Simulation summary

crystal & symmetry & method & result \\
\hline
YHg & Pm$\bar{3}$m & PBE & unit cell volume (Z = 1) 51.76 Å³; volume per atom 25.88 Å³ \\
TiW$_2$VSi$_4$ & Pmm2 & PBE & unit cell volume 116.6 Å³; number of atoms in the cell 8 \\